* HgZnS<sub>2</sub> (No. 156): Stillinger-Weber (force field) unit-cell volume 89.25 Å³, number of formula units Z 1, volume per atom 22.31 Å³
* CuAuGe<sub>2</sub> (No. 31): GGA-PBE unit cell volume (8 atoms) 147.1 Å³
* Ba<sub>2</sub>TiSnO<sub>6</sub> (No. 123): GGA-PBEsol volume of the conventional unit cell 134.0 Å³, number of formula units Z 1
* Nb<sub>3</sub>Ga<sub>2</sub> (No. 127): r²SCAN unit cell volume (Z = 2) 167.4 Å³